## Cr3CoGa2 in P4/mmm, double counting: fixed, bands: pbesol, kelvin: 600
PBEsol+DMFT at 600 K with a fixed double counting results
magnetic-ion contribution to the states at the poorer edge of the DMFT gap (0 if there is no gap or a wide band sets it): 0.00 %

## FeCo5Ga6 in Immm
r2SCAN+DMFT at 600 K with a fixed double counting results
magnetic-ion contribution to the states at the poorer edge of the DMFT gap (0 if there is no gap or a wide band sets it): 0.00 %